DFT results

* lithium indium pyrophosphate [P2<sub>1</sub>, No. 4], at 600 K: r2SCAN meta-GGA median mean free path of heat-carrying phonons 15 nm, median group velocity v<sub>g</sub> of the heat carriers 3.2 km s⁻¹, median heat-carrier lifetime 4.0 ps
* monoclinic Pd<sub>7</sub>Se<sub>2</sub>(001)/α-Mg<sub>3</sub>Sb<sub>2</sub>(0001) interface: r²SCAN+rVV10 shortest distance across the interface 2.58 angstrom, interface dipole 1.26 eV
* SrMg<sub>2</sub>P<sub>2</sub> [P-3m1, No. 164]: HSE06 hybrid DFT theoretical bandgap 2.11 eV
* Pt<sub>3</sub>Al<sub>2</sub> [I4/mmm, No. 139]: r2SCAN meta-GGA ρλ along the worst axis 15.6 ×10⁻¹⁶ Ω m²